{"compound": "Zr3TaGa2", "space_group": "P-3m1, trigonal", "method": "r2SCAN", "unit cell volume (6 atoms) [Å³]": 114.5}
{"compound": "CuAl2-type CrSb2", "method": "PBE", "volume of the unit cell [Å³]": 246.1, "number of formula units Z": 4}
{"compound": "Ba2CdBiAs", "space_group": "Cmc21, orthorhombic", "method": "HSE06", "unit cell volume [Å³]": 726.2, "number of atoms in the cell": 20}
{"compound": "Cu2FeAlO5", "space_group": "Cc, monoclinic", "method": "r2SCAN+U", "conventional cell volume [Å³]": 366.5, "number of formula units Z": 4}
{"compound": "NbAu6Zn", "space_group": "P4/mmm, tetragonal", "method": "LDA", "unit cell volume [Å³]": 132.2, "number of formula units Z": 1}
{"compound": "Ge4STe3", "space_group": "R3m, rhombohedral", "method": "SevenNet-0 (machine-learned potential)", "conventional cell volume (hexagonal axes) [Å³]": 667.6, "number of atoms in the cell": 24}
{"compound": "MnPdGe2", "space_group": "C2/m, monoclinic", "method": "r2SCAN", "volume of the conventional unit cell (16 atoms) [Å³]": 259.8}
{"compound": "AlInP2", "space_group": "P3m1", "method": "PBEsol", "unit-cell volume (12 atoms) [Å³]": 253.6}
{"compound": "Fe7Pt", "space_group": "P4/mmm, tetragonal", "method": "WC", "unit cell volume [Å³]": 95.14, "number of formula units Z": 1}
{"compound": "LiHfON", "space_group": "P4/mmm", "method": "r2SCAN", "conventional cell volume (Z = 1) [Å³]": 40.92}
{"compound": "orthorhombic PtSi", "space_group": "Pnma", "method": "PBEsol", "unit cell volume (Z = 4) [Å³]": 119.1, "volume per atom [Å³]": 14.89}
{"compound": "Cs2VF4", "space_group": "I4/mmm, tetragonal", "method": "r2SCAN+D3(BJ)", "unit cell volume [Å³]": 262.9, "number of formula units Z": 2}
{"compound": "ScOF", "space_group": "Pmmn, orthorhombic", "method": "r2SCAN+D3(BJ)", "unit-cell volume (Z = 2) [Å³]": 68.80}
{"compound": "Ca2Pd4Zn5", "space_group": "Fmmm, orthorhombic", "method": "r2SCAN", "unit cell volume (Z = 4) [Å³]": 806.1}
{"compound": "SiHBr3·H2O", "space_group": "P1, triclinic", "method": "r2SCAN+D4", "volume of the unit cell [Å³]": 169.4, "number of formula units Z": 1}
{"compound": "InGaAl2P4", "space_group": "Amm2, orthorhombic", "method": "PBEsol", "volume of the conventional unit cell (16 atoms) [Å³]": 344.4}
{"compound": "Au3NbTe4", "space_group": "P-43m, cubic", "method": "r2SCAN", "volume of the conventional unit cell [Å³]": 246.9, "number of atoms in the cell": 8}
{"compound": "HfTaSi", "space_group": "Fmmm, orthorhombic", "method": "LDA", "unit cell volume (Z = 8) [Å³]": 394.2}
{"compound": "ZnC2PH6F", "space_group": "P21/c, monoclinic", "method": "r2SCAN+rVV10", "cell volume (Z = 4) [Å³]": 456.7}
{"compound": "IrTi4Al5", "space_group": "P4/mmm, tetragonal", "method": "HSE06", "unit cell volume [Å³]": 156.3, "number of formula units Z": 1}
{"compound": "CeNi2GaP", "space_group": "Fmm2, orthorhombic", "method": "PBEsol", "conventional cell volume (20 atoms) [Å³]": 302.9}
{"compound": "LiTaO3", "space_group": "Pnma", "method": "PET-OMat-S (machine-learned potential)", "cell volume V [Å³]": 213.7, "number of atoms in the cell": 20}
{"compound": "ScAgCuIn", "space_group": "F-43m", "method": "r2SCAN", "cell volume [Å³]": 283.1, "number of atoms in the cell": 16, "volume per atom [Å³]": 17.69}
{"compound": "LiHfRhSi", "space_group": "F-43m, cubic", "method": "HSE06", "volume of the unit cell (Z = 4) [Å³]": 226.4}
{"compound": "Bi4TeS5", "space_group": "P-3m1, trigonal", "method": "r2SCAN+rVV10", "cell volume V (10 atoms) [Å³]": 275.2}
{"compound": "CsAsF4", "space_group": "C2", "method": "PBEsol", "cell volume V [Å³]": 255.7, "number of formula units Z": 2}
{"compound": "Th2Au", "space_group": "I4/mcm, tetragonal", "method": "r2SCAN", "volume of the conventional unit cell (Z = 4) [Å³]": 335.6}
{"compound": "B2AlP2As", "space_group": "P3m1, trigonal", "method": "PBE", "conventional cell volume (Z = 1) [Å³]": 92.16}
{"compound": "ZrTi2N", "space_group": "C2221, orthorhombic", "method": "r2SCAN", "conventional cell volume [Å³]": 244.3, "number of formula units Z": 4}
{"compound": "zircon-type USiO4", "method": "SevenNet-l3i5 (machine-learned potential)", "unit cell volume (24 atoms) [Å³]": 310.3, "volume per atom [Å³]": 12.93}
{"compound": "LaIr2B2", "space_group": "Fddd, orthorhombic", "method": "HISS", "conventional cell volume (Z = 8) [Å³]": 602.1, "volume per atom [Å³]": 15.05}
{"compound": "Ta3W2C5", "space_group": "R-3m", "method": "MACE-MPA-0 (machine-learned potential)", "volume of the unit cell (hexagonal axes, Z = 3) [Å³]": 326.6}